Simulation summary

Crystal, Space group, Functional, Result
Y3N2, C2/m, r²SCAN+rVV10, modulus of rigidity 75 GPa; modulus of elasticity 184 GPa
Ag2Ti3, I4/mmm, DFT (r2SCAN), modulus of rigidity 36 GPa; modulus of elasticity 97 GPa
HfGeVO6, P42nm, r²SCAN+U, modulus of rigidity 121 GPa; modulus of elasticity 311 GPa; transverse contraction ratio 0.28; D_calc 6.97 g/cm3; bulk modulus of elasticity 234 GPa; universal anisotropy index (5G_V/G_R + K_V/K_R − 6) 1.0
O28Si8Y7Zr, P1, DFT (r2SCAN), modulus of rigidity 64 GPa; modulus of elasticity 169 GPa
C16H12CdN10S2, P-1, r²SCAN+rVV10, modulus of rigidity 6.1 GPa; modulus of elasticity 16.1 GPa; transverse contraction ratio 0.32; D_calc 1.85 g/cm3; bulk modulus of elasticity 13.8 GPa; universal anisotropy index (5G_V/G_R + K_V/K_R − 6) 2.8
CuKRbSe4V, C2, r²SCAN+rVV10, modulus of rigidity 9 GPa; modulus of elasticity 25 GPa
Ca4InMg3, R-3m, DFT (r2SCAN), modulus of rigidity 16.7 GPa; modulus of elasticity 42.0 GPa; transverse contraction ratio 0.26; D_calc 2.39 g/cm3; bulk modulus of elasticity 29.2 GPa; universal anisotropy index (5G_V/G_R + K_V/K_R − 6) 3.9
B4Ir4RhY2, Fmmm, DFT (r2SCAN), modulus of rigidity 117 GPa; modulus of elasticity 298 GPa; transverse contraction ratio 0.27; D_calc 12 g/cm3; bulk modulus of elasticity 219 GPa; universal anisotropy index (5G_V/G_R + K_V/K_R − 6) 0.27
BaF6Mo, P-1, r²SCAN+U, modulus of rigidity 25.4 GPa; modulus of elasticity 63.8 GPa; transverse contraction ratio 0.25; D_calc 4.96 g/cm3; bulk modulus of elasticity 42.7 GPa; universal anisotropy index (5G_V/G_R + K_V/K_R − 6) 0.76
C5H10N7NaO2, P-1, r²SCAN+rVV10, modulus of rigidity 9.7 GPa; modulus of elasticity 25.4 GPa; transverse contraction ratio 0.31; D_calc 1.63 g/cm3; bulk modulus of elasticity 19.5 GPa; universal anisotropy index (5G_V/G_R + K_V/K_R − 6) 2.1
PdPt2Sr8, C2/m, DFT (r2SCAN), modulus of rigidity 12.4 GPa; modulus of elasticity 31.9 GPa; transverse contraction ratio 0.28; D_calc 4.52 g/cm3; bulk modulus of elasticity 24.1 GPa; universal anisotropy index (5G_V/G_R + K_V/K_R − 6) 0.55
TaV4Mo5, P4/mmm, DFT (r2SCAN), modulus of rigidity 63.7 GPa; modulus of elasticity 175 GPa; transverse contraction ratio 0.38; D_calc 9.71 g/cm3; bulk modulus of elasticity 237 GPa; universal anisotropy index (5G_V/G_R + K_V/K_R − 6) 1.5
Fe2Ge4Zr3, C2/m, DFT (r2SCAN), modulus of rigidity 66.9 GPa; modulus of elasticity 171 GPa; transverse contraction ratio 0.28; D_calc 7.42 g/cm3; bulk modulus of elasticity 129 GPa; universal anisotropy index (5G_V/G_R + K_V/K_R − 6) 0.84
CoO3Sn, R3c, r²SCAN+U, modulus of rigidity 85 GPa; modulus of elasticity 222 GPa
Co2La4Mg5, P2/m, DFT (r2SCAN), modulus of rigidity 12.0 GPa; modulus of elasticity 32.5 GPa; transverse contraction ratio 0.35; D_calc 4.45 g/cm3; bulk modulus of elasticity 36.5 GPa; universal anisotropy index (5G_V/G_R + K_V/K_R − 6) 0.48
P3STe4Y8, R-3m, r²SCAN+rVV10, modulus of rigidity 50.9 GPa; modulus of elasticity 126 GPa; transverse contraction ratio 0.23; D_calc 5.49 g/cm3; bulk modulus of elasticity 78.7 GPa; universal anisotropy index (5G_V/G_R + K_V/K_R − 6) 0.83